DFT results

Within r²SCAN, NbPd3 in P63/mmc is found to have a Pd–Pd nearest-neighbor distance of 2.73 Å and a first-neighbor distance r(Nb–Pd) of 2.76 Å.

Within r²SCAN, CeCrOSe2 in C2/m, No. 12 is found to have a first-neighbor distance r(Cr–O) of 2.00 Å, a first-neighbor distance r(Ce–O) of 2.35 Å and a first-neighbor distance r(Cr–Se) of 2.55 Å.

Within r²SCAN, Zr3In3Al2 in P-62m, No. 189 is found to have a first-neighbor distance r(Zr–Al) of 2.86 Å and a first-neighbor distance r(In–Al) of 2.95 Å.

Within r²SCAN+rVV10, Rb3K3Te4Se2 in P-62m, No. 189 is found to have a Se–Se nearest-neighbor distance of 2.40 Å, a Te–Te nearest-neighbor distance of 2.82 Å, a first-neighbor distance r(K–Se) of 3.38 Å and a first-neighbor distance r(Rb–Se) of 3.46 Å.

LaP5 in P21/m, No. 11 was studied in r²SCAN, where its P–P nearest-neighbor distance equals 2.16 Å and its first-neighbor distance r(La–P) equals 3.08 Å.

MgPt2Zn2Ga2 in R-3m, No. 166 was studied in r²SCAN, where its first-neighbor distance r(Pt–Ga) equals 2.51 Å, its first-neighbor distance r(Pt–Zn) equals 2.55 Å and its first-neighbor distance r(Mg–Zn) equals 2.77 Å.

Ca3Co2H12 in P-3m1 was studied in r²SCAN, where its first-neighbor distance r(Co–H) equals 1.52 Å and its first-neighbor distance r(Ca–H) equals 2.34 Å.

Within r²SCAN, Ca2PtGe2 in P4/mbm, No. 127 is found to have a Ge–Ge nearest-neighbor distance of 2.59 Å, a first-neighbor distance r(Pt–Ge) of 2.60 Å and a first-neighbor distance r(Ca–Ge) of 2.95 Å.

Ba2SrV2O8 in R-3m, No. 166 was studied in r²SCAN, where its first-neighbor distance r(V–O) equals 1.68 Å, its first-neighbor distance r(Ba–O) equals 2.53 Å and its first-neighbor distance r(Sr–O) equals 2.66 Å.

Within r²SCAN+rVV10, KInSiS4 in Cmcm, No. 63 is found to have a first-neighbor distance r(Si–S) of 2.13 Å, a first-neighbor distance r(In–S) of 2.47 Å and a first-neighbor distance r(K–S) of 3.12 Å.

V12CrSn3 in Pmmm, No. 47 was studied in r²SCAN, where its V–V nearest-neighbor distance equals 2.24 Å, its first-neighbor distance r(V–Cr) equals 2.59 Å and its first-neighbor distance r(V–Sn) equals 2.73 Å.

NaCePdSe3 in P21/m was studied in r²SCAN+rVV10, where its first-neighbor distance r(Pd–Se) equals 2.46 Å, its first-neighbor distance r(Ce–Se) equals 2.82 Å and its first-neighbor distance r(Na–Se) equals 3.05 Å.

Y2ZrInC in P4/mmm, No. 123 was studied in r²SCAN, where its first-neighbor distance r(Zr–C) equals 2.31 Å, its first-neighbor distance r(Y–C) equals 2.44 Å and its first-neighbor distance r(Y–In) equals 3.36 Å.

Na3Pb2PaTe6 in C2/m was studied in r²SCAN+rVV10, where its first-neighbor distance r(Pa–Te) equals 3.02 Å, its first-neighbor distance r(Na–Te) equals 3.18 Å and its first-neighbor distance r(Pb–Te) equals 3.21 Å.

LiScGeS3 in P21/m was studied in r²SCAN+rVV10, where its first-neighbor distance r(Ge–S) equals 2.40 Å, its first-neighbor distance r(Sc–S) equals 2.56 Å and its first-neighbor distance r(Li–S) equals 2.61 Å.

Mg17CuAl11 in Cm, No. 8 was studied in r²SCAN, where its first-neighbor distance r(Cu–Al) equals 2.53 Å, its Al–Al nearest-neighbor distance equals 2.66 Å, its first-neighbor distance r(Mg–Cu) equals 2.83 Å, its first-neighbor distance r(Mg–Al) equals 2.86 Å and its Mg–Mg nearest-neighbor distance equals 2.98 Å.

Nb3Fe8Pt in P3m1 was studied in r²SCAN, where its Fe–Fe nearest-neighbor distance equals 2.39 Å, its first-neighbor distance r(Nb–Fe) equals 2.75 Å and its first-neighbor distance r(Fe–Pt) equals 2.78 Å.

Pt6AuGa in P4/mmm, No. 123 was studied in r²SCAN, where its first-neighbor distance r(Pt–Ga) equals 2.73 Å, its Pt–Pt nearest-neighbor distance equals 2.73 Å and its first-neighbor distance r(Pt–Au) equals 2.79 Å.

Within r²SCAN, AmMo2O7F in P2/c, No. 13 is found to have a first-neighbor distance r(Mo–O) of 1.70 Å and a first-neighbor distance r(Am–F) of 2.21 Å.

Ba2SnSb2 in Cmc21, No. 36 was studied in r²SCAN+rVV10, where its first-neighbor distance r(Sn–Sb) equals 2.85 Å and its first-neighbor distance r(Ba–Sb) equals 3.46 Å.

Within r²SCAN, Fr2NaRh3F12 in R-3m, No. 166 is found to have a first-neighbor distance r(Rh–F) of 1.96 Å, a first-neighbor distance r(Na–F) of 2.25 Å and a first-neighbor distance r(Fr–F) of 3.12 Å.

ZnHf4N3 in P63/mmc was studied in r²SCAN, where its first-neighbor distance r(Hf–N) equals 2.23 Å and its first-neighbor distance r(Zn–Hf) equals 2.88 Å.

RbBiNiBr6 in P312, No. 149 was studied in r²SCAN+U+rVV10, where its first-neighbor distance r(Ni–Br) equals 2.58 Å, its first-neighbor distance r(Bi–Br) equals 2.86 Å and its first-neighbor distance r(Rb–Br) equals 3.36 Å.

Ca3LaPt2 in Pmc21, No. 26 was studied in r²SCAN, where its first-neighbor distance r(Ca–Pt) equals 2.91 Å and its first-neighbor distance r(La–Pt) equals 3.01 Å.

LaPd2Al in P63/mmc, No. 194 was studied in r²SCAN, where its first-neighbor distance r(Pd–Al) equals 2.62 Å and its first-neighbor distance r(La–Pd) equals 3.10 Å.

Within r²SCAN, Y7NiS5 in Cmcm, No. 63 is found to have a first-neighbor distance r(Y–S) of 2.71 Å and a first-neighbor distance r(Y–Ni) of 2.79 Å.

Within r²SCAN+rVV10, Sr3BiAs in P21/c, No. 14 is found to have a first-neighbor distance r(Sr–As) of 3.04 Å and a first-neighbor distance r(Sr–Bi) of 3.38 Å.

Within r²SCAN+rVV10, C14H9Cu2N5S2 in P-1, No. 2 is found to have a first-neighbor distance r(N–H) of 1.02 Å, a first-neighbor distance r(C–H) of 1.08 Å, a first-neighbor distance r(C–N) of 1.17 Å, a C–C nearest-neighbor distance of 1.38 Å, a first-neighbor distance r(C–S) of 1.64 Å and a first-neighbor distance r(Cu–N) of 1.91 Å.

Tl6MnBr8 in Fm-3m was studied in r²SCAN+U+rVV10, where its first-neighbor distance r(Mn–Br) equals 2.73 Å and its first-neighbor distance r(Tl–Br) equals 3.26 Å.

Rb5ThO5 in C2/m was studied in r²SCAN, where its first-neighbor distance r(Th–O) equals 2.23 Å and its first-neighbor distance r(Rb–O) equals 2.74 Å.

K3PaS8 in I-42m, No. 121 was studied in r²SCAN+rVV10, where its S–S nearest-neighbor distance equals 2.09 Å, its first-neighbor distance r(Pa–S) equals 2.69 Å and its first-neighbor distance r(K–S) equals 3.17 Å.

Within r²SCAN+rVV10, C18H24N10O12Zn in P-1, No. 2 is found to have a C–C nearest-neighbor distance of 1.38 Å and a first-neighbor distance r(Zn–O) of 2.04 Å.